First-principles data

r2SCAN meta-GGA predicts that Ca2MgZn4Al3 in P-4m2 has a bulk modulus B_0 of 58 GPa.

Experimentally, Zr (P63/mmc) has a bulk modulus of 94.9 GPa (298 K). OFR2 gives hcp Zr a bulk modulus B_0 of 96 GPa.

PET-OMAD-S (machine-learned potential) gives Ti2TaNbC3 in #8 ((1,1) superlattice) a bulk modulus B_0 of 217 GPa.

HISS predicts that Co3Al3Si in R-3m has a bulk modulus B_0 of 180 GPa.

r2SCAN meta-GGA gives ordered Ni3Sn0.25Ge0.75 in #123 a bulk modulus B_0 of 207 GPa.

r2SCAN+rVV10 predicts that C20H28S4 in #2 has a bulk modulus B_0 of 11 GPa.

r2SCAN meta-GGA gives Sr4N2F5 in #71 a bulk modulus B_0 of 63 GPa.

r2SCAN meta-GGA gives Ba2CaS3 in #164 a bulk modulus B_0 of 49 GPa.

r2SCAN+U gives ZnMnTi2O6 in R3 a bulk modulus B_0 of 182 GPa.

HSE12s predicts that TaPd6Sb in #123 has a bulk modulus B_0 of 181 GPa.

r2SCAN+U gives Mg4VO5 in P63/mmc a bulk modulus B_0 of 170 GPa.

GGA-PBEsol predicts that LaTiAlGe2 in #119 has a bulk modulus B_0 of 93 GPa.

r2SCAN meta-GGA predicts that BaNiS2 in Cmcm has a bulk modulus B_0 of 49 GPa.

r2SCAN meta-GGA gives LaYbS3 in #63 a bulk modulus B_0 of 73 GPa.

r2SCAN meta-GGA predicts that AuScSnS3 in #62 has a bulk modulus B_0 of 53 GPa.

PET-OMAD-S (machine-learned potential) predicts that Cd4SSe2Te in #12 has a bulk modulus B_0 of 60 GPa.

GGA-PBEsol gives Ni4N in Pm-3m a bulk modulus B_0 of 236 GPa.

AM05 gives BaV2O6·H2O in P212121 a bulk modulus B_0 of 24 GPa.

r2SCAN meta-GGA gives KLa2NbO6 in C2/m a bulk modulus B_0 of 99 GPa.

r2SCAN meta-GGA gives Y2Pt3AgSi4 in #115 a bulk modulus B_0 of 154 GPa.

MACE-MPA-0 (machine-learned potential) gives Mg2Cd2ZnTe5 in #8 a bulk modulus B_0 of 36 GPa.

r2SCAN meta-GGA gives Ac2Al9 in #139 a bulk modulus B_0 of 69 GPa.

r2SCAN meta-GGA gives LaRhC2 in #76 a bulk modulus B_0 of 150 GPa.

r2SCAN meta-GGA gives Ru5AuAl6 in #71 a bulk modulus B_0 of 209 GPa.

r2SCAN meta-GGA gives TbMoFe11 in #44 a bulk modulus B_0 of 145 GPa.

r2SCAN meta-GGA gives Sc3Pt3CuGe2 in #189 a bulk modulus B_0 of 155 GPa.

r2SCAN meta-GGA gives TaMo4 in #139 a bulk modulus B_0 of 261 GPa.

r2SCAN meta-GGA predicts that ScPd3Zn2 in #65 has a bulk modulus B_0 of 144 GPa.

r2SCAN meta-GGA gives La10S19 in #86 a bulk modulus B_0 of 75 GPa.

PET-OMat-S (machine-learned potential) predicts that Ti2Os3P2 in #160 has a bulk modulus B_0 of 213 GPa.

r2SCAN meta-GGA gives Ca2Au4ZnSi3 in #115 a bulk modulus B_0 of 100 GPa.

r2SCAN+rVV10 gives CdPb2As2 in #166 a bulk modulus B_0 of 46 GPa.